First-principles data

compound, space group, method, result
orthorhombic V6Mo5Al, Immm, "r2SCAN+DMFT at 600 K with a fixed double counting, paramagnetic", DMFT gap in the paramagnetic phase 0.0 eV; mass renormalisation factor within DMFT 1.20; DMFT Sommerfeld coefficient per mole of formula units 22.8 mJ/(mol K²); maximum instantaneous local moment along a single axis (DMFT) 1.81 μ_B; maximum single-axis long-lived local moment of the paramagnetic phase from DMFT 0.10 μ_B
cubic HfTiMoPt, F-43m, r2SCAN, average Bader charge of Hf 1.49 e; average Bader charge of Ti 1.39 e; average Bader charge of Mo -0.73 e; average Bader charge of Pt -2.15 e